Calculated properties

MACE-MPA-0 (machine-learned potential) run on Sr2PtAu3 in R-3m finished: volume of the unit cell (hexagonal axes, 18 atoms) = 404.4 Å³, volume per atom = 22.47 Å³
PET-OMAD-S (machine-learned potential) run on Ta2NbAsB2 in Amm2 finished: volume of the unit cell (12 atoms) = 169.1 Å³, volume per atom = 14.09 Å³
vdW-DF-C09 run on CdHf2Mo in P4/mmm finished: unit cell volume = 77.05 Å³, number of formula units Z = 1, volume per atom = 19.26 Å³
SevenNet-0 (machine-learned potential) run on Sr2ZrPbO6 in C2/m finished: unit-cell volume (20 atoms) = 297.3 Å³, volume per atom = 14.86 Å³
r2SCAN run on samarium disulfide in C2/m finished: cell volume V = 291.7 Å³, number of atoms in the cell = 12, volume per atom = 24.31 Å³
r2SCAN run on Ta2Fe6C in I4/mmm finished: unit cell volume = 226.3 Å³, number of formula units Z = 2
r2SCAN run on Mg12Pt9Zn4 in R-3m finished: unit cell volume (hexagonal axes, Z = 3) = 1274 Å³, volume per atom = 16.99 Å³
MEAM (force field) run on Fe2CoNi5 in Pmmm finished: cell volume V = 89.97 Å³, number of atoms in the cell = 8
MACE-MPA-0 (machine-learned potential) run on NaYO2 in R-3m finished: conventional cell volume (hexagonal axes) = 171.3 Å³, number of formula units Z = 3
r2SCAN run on La2MgC in P6_3/mmc finished: volume of the conventional unit cell = 222.3 Å³, number of atoms in the cell = 8, volume per atom = 27.79 Å³
r2SCAN+rVV10 run on (CH6N3)(C3H2O5N5)·H2O in P-1 finished: unit-cell volume = 478.8 Å³, number of formula units Z = 2
r2SCAN+rVV10 run on cadmium tin nitride in Pna2_1 finished: cell volume V (Z = 4) = 247.5 Å³
r2SCAN run on AuCu2Zn in I-4m2 finished: unit cell volume (8 atoms) = 108.2 Å³
rev-vdW-DF2 run on CdSn3S4 in P4mm finished: unit cell volume = 198.2 Å³, number of formula units Z = 1, volume per atom = 24.77 Å³
SevenNet-0 (machine-learned potential) run on BaMgAlSn2 in I-4m2 finished: conventional cell volume = 291.0 Å³, number of atoms in the cell = 10
PBEsol run on CsLiPdF6 in P312 finished: cell volume V (9 atoms) = 157.2 Å³
r2SCAN+U run on TiVF6 in R-3 finished: volume of the conventional unit cell (hexagonal axes) = 332.4 Å³, number of atoms in the cell = 24, volume per atom = 13.85 Å³
r2SCAN run on Au14InAl in Amm2 finished: unit cell volume = 564.5 Å³, number of formula units Z = 2
SCAN run on AuCuZnAl in P4mm finished: unit cell volume (Z = 1) = 55.67 Å³
SevenNet-0 (machine-learned potential) run on VFeSb in P6_3/mmc (remark: doubtful: the cells may differ in a second way, such as a distortion that only some of them made, so their differences needn't come from the stated change) finished: unit cell volume (Z = 2) = 87.88 Å³
r2SCAN run on MoWCr10 in P-1 finished: unit cell volume = 145.8 Å³, number of formula units Z = 1
MACE-MPA-0 (machine-learned potential) run on Ta2AsP in Imm2 finished: cell volume = 132.1 Å³, number of formula units Z = 2, volume per atom = 16.51 Å³
PET-MAD-S 1.6 (machine-learned potential) run on CdHgZnS3 in P3m1 finished: unit cell volume = 141.4 Å³, number of atoms in the cell = 6
r2SCAN+D3(BJ) run on HRhO2 in Pmn2_1 finished: unit cell volume = 74.73 Å³, number of atoms in the cell = 8
r2SCAN+rVV10 run on 1T-TaSe2 in P-3m1 finished: volume of the unit cell (3 atoms) = 66.35 Å³
PBEsol run on Cd2SSe in Pmn2_1 finished: volume of the conventional unit cell = 211.7 Å³, number of formula units Z = 2, volume per atom = 26.47 Å³
r2SCAN run on Ta2IrPd in P4/mmm finished: unit cell volume (4 atoms) = 63.88 Å³
PBE run on CaRu2Ge2 in I4/mmm finished: conventional cell volume = 184.1 Å³, number of formula units Z = 2
r2SCAN run on Zr2CoNiGeSb in P2_1/m finished: conventional cell volume = 201.0 Å³, number of formula units Z = 2
SevenNet-l3i5 (machine-learned potential) run on Fe2Co3Ni4 in C2/m (remark: doubtful: it relaxed to a cell whose proportions differ from the given one's by over 8%) finished: cell volume = 194.5 Å³, number of formula units Z = 2, volume per atom = 10.80 Å³
PBEsol run on K2MgZrSe3S in Pm finished: cell volume V = 198.6 Å³, number of atoms in the cell = 8, volume per atom = 24.82 Å³
LDA run on yttrium dicarbide in P6/mmm finished: unit cell volume (Z = 1) = 28.24 Å³